Crystal & Space group & Functional & Result \\
\hline
tetragonal As1 Ga1 Si2 & No. 122 & r2SCAN+rVV10 & unit-cell volume 341.1 Å³; number of atoms in the cell 16 \\
trigonal Al4 Ga1 In1 Sb6 & No. 156 & r²SCAN & conventional cell volume 363.2 Å³; number of formula units Z 1; volume per atom 30.27 Å³ \\
hexagonal Ba1 Mg1 O1 Po1 & No. 186 & r²SCAN & volume of the unit cell (Z = 2) 228.6 Å³ \\
monoclinic S1 Se3 Si2 & No. 8 & rVV10 & volume of the conventional unit cell 327.8 Å³; number of formula units Z 2 \\
trigonal Ge4 Ir1 Ni7 & No. 164 & r2SCAN+rVV10 & volume of the unit cell 140.6 Å³; number of atoms in the cell 12; volume per atom 11.72 Å³ \\
cubic Pd2 Si1 & No. 225 & GGA-PBE & unit-cell volume 188.4 Å³; number of formula units Z 4 \\
rhombohedral Cl6 Rb1 Re1 & No. 148 & r²SCAN & unit cell volume (hexagonal axes) 649.8 Å³; number of formula units Z 3 \\
trigonal Nb2 O9 Pb3 Sr1 & No. 164 & HSE & unit cell volume (15 atoms) 237.2 Å³ \\
triclinic Ga2 Mg1 Se3 Te1 & No. 1 & r2SCAN+rVV10 & cell volume (Z = 1) 187.7 Å³ \\
GeSb2S2Te2 & R3m & rev-vdW-DF2 & unit cell volume (hexagonal axes, Z = 3) 566.8 Å³ \\
C10H6F2N4 & P-1 & HSE06+D3 & unit cell volume 459.6 Å³; number of atoms in the cell 44 \\
monoclinic Cd7 Cu16 Pt1 S24 Si8 Te8 & No. 8 & r2SCANh & cell volume (128 atoms) 2679 Å³; volume per atom 20.93 Å³ \\
rhombohedral Au2 Cl3 & No. 167 & PET-OMAD-S (machine-learned potential) & volume of the conventional unit cell (hexagonal axes, 30 atoms) 658.5 Å³; volume per atom 21.95 Å³ \\
tetragonal Mn1 Pt9 Zr2 & No. 123 & r²SCAN & cell volume V 190.2 Å³; number of atoms in the cell 12 \\
trigonal Be2 Li1 Na1 P2 & No. 164 & r²SCAN & conventional cell volume 93.07 Å³; number of formula units Z 1 \\
K2Li2HfSe4 & C2/m & HSE & cell volume (Z = 2) 438.4 Å³ \\
monoclinic Br2 Cl4 Pt1 Ra1 & No. 5 & HSE & cell volume V (16 atoms) 490.0 Å³ \\
rocksalt ScN & - & GGA-PBE & cell volume (Z = 4) 91.74 Å³ \\
cubic La2 O7 Pb2 & No. 227 & r²SCAN & unit cell volume (88 atoms) 1335 Å³; volume per atom 15.17 Å³ \\
monoclinic Ge2 Nb1 Si2 Ti1 & No. 5 & GGA-PBEsol & volume of the conventional unit cell (12 atoms) 178.6 Å³ \\
Ba2Mg4Ni2ZnCd & P4mm & GGA-PBEsol & volume of the conventional unit cell 472.6 Å³; number of atoms in the cell 20 \\
rhombohedral ordered In0.25Ga0.5Al0.25Sb & No. 160 & GGA-PBEsol & unit cell volume (hexagonal axes, 24 atoms) 724.4 Å³; volume per atom 30.18 Å³ \\
Au & - & LAK & volume of the conventional unit cell 77.04 Å³; number of atoms in the cell 4 \\
CdSn2As2 & R-3m & r2SCAN+rVV10 & unit-cell volume (hexagonal axes, 15 atoms) 363.6 Å³ \\
monoclinic Cu2 In4 Se7 & No. 5 & r2SCAN+rVV10 & unit cell volume (26 atoms) 672.9 Å³ \\
YAgS2 & C2 & GGA-PBEsol & conventional cell volume (Z = 2) 169.8 Å³ \\
rhombohedral Al2 W5 & No. 166 & DFT-LDA & unit cell volume (hexagonal axes) 317.4 Å³; number of formula units Z 3 \\
HgCd6SeTe6 & R3m & r2SCAN0 & conventional cell volume (hexagonal axes) 1423 Å³; number of atoms in the cell 42 \\
tetragonal Cu1 La1 O1 Te1 & No. 129 & LAK & volume of the conventional unit cell (8 atoms) 172.3 Å³ \\
trigonal Mo1 S1 Se1 & No. 156 & r2SCAN+D3(BJ) & cell volume V (Z = 4) 229.6 Å³ \\
GaAlSe3 & R-3 & MACE-MPA-0 (machine-learned potential) & volume of the conventional unit cell (hexagonal axes) 659.0 Å³; number of formula units Z 6; volume per atom 21.97 Å³ \\
C15 TaCr2 & - & r²SCAN & unit cell volume (Z = 8) 327.6 Å³ \\